Computed values

* MgGa2I8 (C2/m): r2SCAN+rVV10 ΔH_f -0.72 eV atom⁻¹